{"compound": "Nb3Se5Cl7", "space_group": "P2_1/m", "method": "r²SCAN+rVV10", "nearest neighbours (Nb–Se) [Å]": 2.27, "nearest neighbours (Se–Se) [Å]": 2.30, "nearest neighbours (Nb–Cl) [Å]": 2.33}
{"compound": "Zn3Sn", "space_group": "P-1", "method": "r²SCAN", "nearest neighbours (Zn–Zn) [Å]": 2.55, "nearest neighbours (Zn–Sn) [Å]": 2.72}
{"compound": "Dion–Jacobson layered perovskite rubidium calcium tantalate", "method": "r²SCAN", "nearest neighbours (Ta–O) [Å]": 1.78, "nearest neighbours (Ca–O) [Å]": 2.50, "nearest neighbours (Rb–O) [Å]": 3.16}
{"compound": "CsPt2Se3", "space_group": "R-3m", "method": "r²SCAN+rVV10", "nearest neighbours (Pt–Se) [Å]": 2.45, "nearest neighbours (Cs–Pt) [Å]": 3.55}